## ThAl2Ge2 [P-3m1], (01-11) surface
DFT (r2SCAN) results
surface energy γ: 0.71 J/m2

## zinc-blende GaAs(331) surface [F-43m, cubic]
r2SCAN+rVV10 results
remark: may be polar
surface energy γ: 1.13 J/m2
measured: GaAs (zinc-blende, F-43m): surface energy = 0.86 J/m² ((110) face)

## Nb13Pd3(013) surface [Amm2, orthorhombic]
DFT (r2SCAN) results
surface energy γ: 2.32 J/m2

## ZrV2Ga4(101) surface [I4/mmm, tetragonal], outermost layer 2 Ga, subsurface V
DFT (r2SCAN) results
surface energy γ: 1.55 J/m2

## Y2AgCd(001) surface [P4/mmm, tetragonal]
DFT (r2SCAN) results
surface energy γ: 1.23 J/m2

## CoSn2 [I4/mcm], (101) surface, ending in Sn over Co
DFT (r2SCAN) results
surface energy γ: 0.72 J/m2

## Pt5Ge [P-3m1], (10-10) surface
r2SCAN+rVV10 results
surface energy γ: 1.94 J/m2

## WPd2Ag(110) surface [P4/mmm, tetragonal], 7.9 Å thick film
HSE12s results
remark: doubtful: it includes the strain energy of another functional's geometry
surface energy γ: 1.69 J/m2

## MgCr3N4(310) surface [Pm-3m, cubic]
DFT (r2SCAN) results
surface energy γ: 1.85 J/m2

## BiBO3(10-10) surface [R-3, rhombohedral]
DFT (r2SCAN) results
surface energy γ: 0.18 J/m2

## K6Ca4Mn10Sn3Sb7(001) surface [P4mm, tetragonal]
DFT (r2SCAN) results
surface energy γ: 0.13 J/m2

## NaGa3SnP4 [P3m1], (01-16) surface
DFT (r2SCAN) results
remark: may be polar
surface energy γ: 0.80 J/m2

## Na2ZnSn4Ge(112) surface [Cc, monoclinic]
DFT (r2SCAN) results
remark: may be polar
surface energy γ: 0.57 J/m2

## fluorite-type NbH2(111) surface
DFT (r2SCAN) results
surface energy γ: 1.19 J/m2

## Er2OsIr(210) surface [P4/mmm, tetragonal]
DFT (r2SCAN) results
surface energy γ: 1.73 J/m2

## Sr3PbSe4(001) surface [I4/mmm, tetragonal]
r2SCAN+rVV10 results
surface energy γ: 0.47 J/m2

## BaTaS3 [P63/mmc], (21-30) surface, ending in half a plane of S over S (out of BaS), Ba (out of BaS), half a plane of S and 2 Ta
DFT (r2SCAN) results
surface energy γ: 0.34 J/m2

## MgHfPt2Sb2(110) surface [I-42d, tetragonal], 4.5 Å thick film
SCAN+rVV10 results
remark: doubtful: it includes the strain energy of another functional's geometry
surface energy γ: 1.50 J/m2

## Y3CuO(041) surface [Cmcm, orthorhombic]
DFT (r2SCAN) results
surface energy γ: 1.15 J/m2

## Tl4Ni3PdO14(0001) surface [R-3m, rhombohedral], spin-unpolarized
r2SCAN+U results
remark: may be polar
surface energy γ: 1.23 J/m2

## Rb2Au2SeTe(010) surface [Amm2, orthorhombic], 7.0 Å thick film
DFT (r2SCAN) results
remark: doubtful: the cells may differ in a second way, such as a distortion that only some of them made, so their differences needn't come from the stated change
surface energy γ: 0.16 J/m2

## Nb4As3Se(10-12) surface [P-6m2, hexagonal]
DFT-PBEsol results
surface energy γ: 2.00 J/m2

## Ca4Ti4O11(112) surface [P1, triclinic]
DFT (r2SCAN) results
surface energy γ: 1.15 J/m2

## Ag2HgSiSeS3(001) surface [Cm, monoclinic]
DFT (r2SCAN) results
remark: may be polar
surface energy γ: 0.90 J/m2

## Cu3Zr3Te8(01-18) surface [R-3m, rhombohedral]
DFT (r2SCAN) results
surface energy γ: 0.23 J/m2

## Ba2BiZrO6(010) surface [P-1, triclinic], outermost layer half a plane of Bi, subsurface O
DFT (r2SCAN) results
surface energy γ: 0.63 J/m2

## NiAl6TiO12(110) surface [P-1, triclinic]
DFT (r2SCAN) results
surface energy γ: 1.69 J/m2

## YAu2(112) surface [I4/mmm, tetragonal]
r2SCAN+rVV10 results
surface energy γ: 1.45 J/m2

## YMg10Ag2 [Fmmm], (001) surface
DFT (r2SCAN) results
surface energy γ: 0.86 J/m2

## LaYI3Br3(0001) surface [R3, rhombohedral]
DFT (r2SCAN) results
surface energy γ: 0.02 J/m2

## La3In2Ga3O12(110) surface [Ia-3d, cubic]
DFT (r2SCAN) results
surface energy γ: 1.56 J/m2

## YPd2Sn(110) surface [Fm-3m, cubic], outermost layer YPd2Sn, subsurface YPd2Sn
DFT (r2SCAN) results
surface energy γ: 1.05 J/m2